r²SCAN predicts that a Zn interstitial in ZnRuO4 [P2/c] has a volume that one added Zn atom takes up of 12.6 Å³ and a change of the cell's net moment with one Zn atom added of 0.71 μB.